Computed values

TM predicts that Mo4W5 in P-3m1 has a conventional cell volume (9 atoms) of 141.7 Å³.
PET-OMat-S (machine-learned potential) gives orthorhombic TaOS in Cmmm a conventional cell volume of 186.8 Å³ and a number of formula units Z of 4.
PET-OMAD-S (machine-learned potential) predicts that ZrRh6Ga in P4/mmm has a conventional cell volume of 113.9 Å³ and a number of atoms in the cell of 8.
MACE-MPA-0+D3(BJ) (machine-learned potential) gives tetragonal Ba2YAgO4 in P4/mmm a conventional cell volume (8 atoms) of 163.1 Å³.